Simulation summary

We ran SevenNet-l3i5 (machine-learned potential) on SrCuH₄ in #140 and found that its cell volume V (24 atoms) is 289.0 Å³.

We ran r2SCAN on TiNbMn4 in R3m and found that its conventional cell volume (hexagonal axes, Z = 3) is 253.4 Å³.

We ran r2SCAN+rVV10 on VNi₄S₄ in #121 and found that its cell volume V (Z = 2) is 268.1 Å³.

We ran PET-OMAD-S (machine-learned potential) on Hg₃STe₂ in #36 and found that its cell volume V (24 atoms) is 748.4 Å³ and its volume per atom is 31.18 Å³.

We ran PBE+D3(BJ) on ScAgP₂S₆ in #163 and found that its conventional cell volume (20 atoms) is 410.2 Å³ and its volume per atom is 20.51 Å³.

We ran r2SCAN on Th₂Co₂AlC in #71 and found that its volume of the conventional unit cell is 219.7 Å³ and its number of atoms in the cell is 12.

When CaCdV₂O₇ in #5 is calculated with r2SCAN, the conventional cell volume is 316.2 Å³ and the number of formula units Z is 2.

When ScAlN2 in P3m1 is calculated with PET-MAD-S 1.6 (machine-learned potential), the unit-cell volume (8 atoms) is 98.81 Å³ and the volume per atom is 12.35 Å³.

When CuCoCl₃ in #36 is calculated with rev-vdW-DF2, the volume of the conventional unit cell is 418.0 Å³ and the number of formula units Z is 4.

When Mg₂NbN₃ in #14 is calculated with r2SCAN, the cell volume V is 505.0 Å³ and the number of atoms in the cell is 48.

When InGa₃P₂As₂ in #156 is calculated with PET-OMAD-S (machine-learned potential), the unit cell volume (8 atoms) is 181.8 Å³ and the volume per atom is 22.72 Å³.

When Cs₂InGaSe₄ in #5 is calculated with r2SCAN, the volume of the unit cell is 588.5 Å³ and the number of atoms in the cell is 16.

When NbSiCSn in #156 is calculated with r2SCAN, the unit cell volume (8 atoms) is 135.5 Å³.

When Li₃ZnSn in #160 is calculated with PET-MAD-S 1.6 (machine-learned potential), the volume of the unit cell (hexagonal axes) is 250.3 Å³ and the number of formula units Z is 3.

When WSn3S5Se3 in Cm is calculated with PBEsol, the unit-cell volume is 576.3 Å³ and the number of atoms in the cell is 24.

We ran PBEsol+D3(BJ) on Mg2CdN2 in I4/mmm and found that its unit cell volume (10 atoms) is 123.8 Å³.

When HfVN₂ in #59 is calculated with PET-OMat-S (machine-learned potential) (remark: not the ground state), the cell volume (Z = 2) is 83.55 Å³.

When TiAl3 in P4/mmm is calculated with PBE, the cell volume V is 66.03 Å³ and the number of formula units Z is 1.

We ran PBEsol on BaZn in #221 and found that its conventional cell volume (Z = 1) is 63.97 Å³.

When Cu2HgSnS4 in I-42m is calculated with PBEsol, the cell volume V (16 atoms) is 334.0 Å³.

When CaZrSe2 in P63/mmc is calculated with PBEsol, the unit cell volume (Z = 2) is 175.6 Å³.

We ran r2SCAN+rVV10 on V5As3 in Pnma and found that its cell volume V (Z = 4) is 476.8 Å³.

We ran r2SCAN+D4 on rock-salt germanium monoarsenide and found that its volume of the conventional unit cell is 153.2 Å³ and its number of atoms in the cell is 8.

We ran r2SCAN on Zr2NiPdCu2Al2 in P-4m2 and found that its unit-cell volume (Z = 1) is 121.1 Å³.

When RhMn in Pm-3m is calculated with PBEsol, the conventional cell volume (Z = 1) is 26.68 Å³ and the volume per atom is 13.34 Å³.

We ran r2SCAN on Ti6TaPd9 in P4/mmm and found that its unit cell volume (16 atoms) is 249.3 Å³ and its volume per atom is 15.58 Å³.

When RbBrI₆ in #166 is calculated with r2SCAN, the unit cell volume (hexagonal axes) is 1185 Å³ and the number of formula units Z is 3.

When Ce₂FeReN₆ in #14 is calculated with r2SCAN, the unit-cell volume is 225.8 Å³ and the number of atoms in the cell is 20.

When MgSnCl₆ in #148 is calculated with HSE06, the cell volume (hexagonal axes, Z = 3) is 578.9 Å³.

When CsLi₂ErI₆ in #148 is calculated with r2SCAN+rVV10, the unit-cell volume (hexagonal axes) is 1305 Å³, the number of formula units Z is 3 and the volume per atom is 43.51 Å³.

We ran optPBE-vdW on ZrMoTi₂Si₄ in #6 and found that its volume of the unit cell (Z = 1) is 125.0 Å³.

When AuHg₂GaTe₄ in #121 is calculated with HSE06, the unit cell volume is 520.7 Å³ and the number of formula units Z is 2.